Simulation summary

r²SCAN+rVV10 predicts that C13H14N4O4 (P-1) has a conventional cell volume (Z = 2) of 632.1 Å³.

hybrid DFT (HSE06) predicts that Cu2CoAl4 (P4/mmm) has a conventional cell volume of 95.68 Å³, a number of formula units Z of 1 and a volume per atom of 13.67 Å³.

DFT-PBEsol predicts that RuNi3 (Pmmn) has a conventional cell volume of 88.93 Å³ and a number of formula units Z of 2.

DFT (r2SCAN) gives Sc6Ni16Si7 G-phase a conventional cell volume (Z = 4) of 1464 Å³.

DFT-PBEsol predicts that ScAgGe (P-62m) has a conventional cell volume (9 atoms) of 160.6 Å³.

DFT (LDA) predicts that Al3BSb4 (R3m) has a conventional cell volume (hexagonal axes) of 624.1 Å³ and a number of atoms in the cell of 24.

BLYP predicts that BaAg2SiTeS2Se (Cm) (remark: doubtful: this method may have relaxed the cell to another structure than the given one) has a conventional cell volume of 472.5 Å³ and a number of formula units Z of 2.

MACE-MPA-0+D3(BJ) (machine-learned potential) gives ilmenite-type cadmium metastannate a conventional cell volume (hexagonal axes, 30 atoms) of 397.0 Å³ and a volume per atom of 13.23 Å³.

optB88-vdW gives NbSe2H (R3m) a conventional cell volume (hexagonal axes, 12 atoms) of 208.8 Å³.

DFT (r2SCAN) predicts that Ce4NiSb4 (P-43m) has a conventional cell volume of 273.5 Å³, a number of atoms in the cell of 9 and a volume per atom of 30.39 Å³.

DFT-PBEsol predicts that AuAg2Bi4 (C2/m) has a conventional cell volume of 356.2 Å³ and a number of formula units Z of 2.

revTPSS predicts that MgScRuCu (F-43m) has a conventional cell volume (Z = 4) of 249.2 Å³ and a volume per atom of 15.58 Å³.

B3LYP predicts that lanthanum calcium oxoborate (Cm) has a conventional cell volume of 477.4 Å³, a number of atoms in the cell of 36 and a volume per atom of 13.26 Å³.

DFT (r2SCAN) predicts that TaRuP (P-62m) has a conventional cell volume of 126.5 Å³, a number of atoms in the cell of 9 and a volume per atom of 14.05 Å³.

PET-MAD-S 1.6 (machine-learned potential) predicts that PtPdF8 (C2) has a conventional cell volume of 254.5 Å³ and a number of formula units Z of 2.

DFT (r2SCAN) gives OsPS (P21/c) a conventional cell volume (12 atoms) of 184.4 Å³.